Task: estimate the r2SCAN+SOC result for Al substituting for Au in Au (Im-3m) (1 in 32).
Answer: density of states within about 0.4 eV of the Fermi level 0.287 states/eV per atom

Q: What does r2SCAN with independent particles and G0W0's gap, where absorption reaches 1 per μm give for CaWO4 (I41/a) (on the r2SCAN structure)?
A: The computed optical gap is 6.73 eV.

Task: estimate the r2SCAN+rVV10 result for NiLa2Sb2 (P63/mmc, no. 194).
Answer: permittivity at 633 nm (ε1) 4.4 and permittivity at 633 nm (ε2) 16

Q: What does r2SCAN+SOC give for conduction-band electrons in Zr3SiO8 (I-42m, no. 121)?
A: The highest power factor over relaxation time (300 K) is 20 ×10¹⁰ W/(m K² s), the highest power factor over relaxation time (600 K) is 28 ×10¹⁰ W/(m K² s) and the highest power factor over relaxation time (900 K) is 31 ×10¹⁰ W/(m K² s).